Calculated properties

Crystal & Symmetry & Theory & E$_{form}$ [eV/atom] \\
\hline
Au$_{8}$Zn$_{2}$Al & C2/m, monoclinic & DFT-HSE06 & -0.20 \\